DFT results

* orthorhombic Cr2Ti4Ge5 (Ibam, orthorhombic): r2SCAN Vzz(Cr) 2.12 ×10²¹ V/m², asymmetry parameter η of the Cr EFG tensor 0.04, Cr NQCC (absolute value) 7.70 MHz, highest zero-field quadrupole resonance frequency of the Cr nuclei 3.85 MHz
* monoclinic UY2Li3Se6 (C2/m, monoclinic): r2SCAN Vzz(Y) 0.39 ×10²¹ V/m², asymmetry parameter η of the Y EFG tensor 0.21
* CuAlGeSe4 (I-4): r2SCAN Vzz(Cu) 1.59 ×10²¹ V/m², asymmetry parameter η of the Cu EFG tensor 0.00, Cu NQCC (absolute value) 8.45 MHz, highest zero-field quadrupole resonance frequency of the Cu nuclei 4.23 MHz, Vzz(Al) 0.125 ×10²¹ V/m², asymmetry parameter η of the Al EFG tensor 0.00
* monoclinic ZnGe13Si17P (Pm, monoclinic): r2SCAN Vzz(Zn) 1.86 ×10²¹ V/m², asymmetry parameter η of the Zn EFG tensor 0.90, Zn NQCC (absolute value) 5.50 MHz, highest zero-field quadrupole resonance frequency of the Zn nuclei 1.48 MHz, Vzz(P) -5.67 ×10²¹ V/m², asymmetry parameter η of the P EFG tensor 0.96
* orthorhombic IrFeY2O7 (Imma, orthorhombic): r2SCAN+U Vzz(Fe) 5.00 ×10²¹ V/m², asymmetry parameter η of the Fe EFG tensor 0.86
* rhombohedral TlCsB2I8 (R-3, rhombohedral): r2SCAN+rVV10 Vzz(B) -0.142 ×10²¹ V/m², asymmetry parameter η of the B EFG tensor 0.00, B NQCC (absolute value) 0.139 MHz, highest zero-field quadrupole resonance frequency of the B nuclei 0.070 MHz
* cubic Sn2Ag3Ge3P6 (I-43m, cubic): r2SCAN Vzz(Ag) 6.86 ×10²¹ V/m², asymmetry parameter η of the Ag EFG tensor 0.75, Vzz(Sn) -13.2 ×10²¹ V/m², asymmetry parameter η of the Sn EFG tensor 0.00, Vzz(Ge) 0.113 ×10²¹ V/m², asymmetry parameter η of the Ge EFG tensor 0.00
* rhombohedral Y8As3PSe4 (R-3m, rhombohedral): r2SCAN Vzz(As) 0.99 ×10²¹ V/m², asymmetry parameter η of the As EFG tensor 0.42, As NQCC (absolute value) 7.42 MHz, highest zero-field quadrupole resonance frequency of the As nuclei 3.82 MHz, Vzz(P) 0.52 ×10²¹ V/m², asymmetry parameter η of the P EFG tensor 0.00
* monoclinic Rh2Ca2Sr3 (C2/m, monoclinic): r2SCAN Vzz(Ca) 1.53 ×10²¹ V/m², asymmetry parameter η of the Ca EFG tensor 0.19, Ca NQCC (absolute value) 1.51 MHz, highest zero-field quadrupole resonance frequency of the Ca nuclei 0.323 MHz, Vzz(Rh) -0.97 ×10²¹ V/m², asymmetry parameter η of the Rh EFG tensor 0.04
* tetragonal Rb2GeBr2F4 (I4/mmm, tetragonal): r2SCAN+rVV10 Vzz(Rb) -2.73 ×10²¹ V/m², asymmetry parameter η of the Rb EFG tensor 0.00, Rb NQCC (absolute value) 8.81 MHz, highest zero-field quadrupole resonance frequency of the Rb nuclei 4.41 MHz, Vzz(Ge) 6.12 ×10²¹ V/m², asymmetry parameter η of the Ge EFG tensor 0.00
* tetragonal AlIn4Zr5 (P4/mmm, tetragonal): r2SCAN Vzz(Al) -2.89 ×10²¹ V/m², asymmetry parameter η of the Al EFG tensor 0.00, Al NQCC (absolute value) 10.3 MHz, highest zero-field quadrupole resonance frequency of the Al nuclei 3.08 MHz
* rhombohedral MgTe6O13 (R-3, rhombohedral): r2SCAN Vzz(Mg) 0.136 ×10²¹ V/m², asymmetry parameter η of the Mg EFG tensor 0.00, Mg NQCC (absolute value) 0.654 MHz, highest zero-field quadrupole resonance frequency of the Mg nuclei 0.196 MHz
* tetragonal CuNiBaSb2 (I-4m2, tetragonal): r2SCAN Vzz(Ba) -1.36 ×10²¹ V/m², asymmetry parameter η of the Ba EFG tensor 0.00, Ba NQCC (absolute value) 7.74 MHz, highest zero-field quadrupole resonance frequency of the Ba nuclei 3.87 MHz, Vzz(Ni) 0.26 ×10²¹ V/m², asymmetry parameter η of the Ni EFG tensor 0.00
* LaYSb (P4/nmm): r2SCAN+rVV10 Vzz(Y) -3.81 ×10²¹ V/m², asymmetry parameter η of the Y EFG tensor 0.00, asymmetry parameter η of the Sb EFG tensor 0.00
* Ag4TeS4 (I4/m): r2SCAN Vzz(Ag) 10.9 ×10²¹ V/m², asymmetry parameter η of the Ag EFG tensor 0.69, Vzz(Te) -71.0 ×10²¹ V/m², asymmetry parameter η of the Te EFG tensor 0.00, Vzz(S) 5.59 ×10²¹ V/m², asymmetry parameter η of the S EFG tensor 0.78
* monoclinic ZnYCl5 (C2/c, monoclinic): r2SCAN+rVV10 Vzz(Y) 2.89 ×10²¹ V/m², asymmetry parameter η of the Y EFG tensor 0.07, Vzz(Zn) 3.24 ×10²¹ V/m², asymmetry parameter η of the Zn EFG tensor 0.29, Zn NQCC (absolute value) 9.55 MHz, highest zero-field quadrupole resonance frequency of the Zn nuclei 2.82 MHz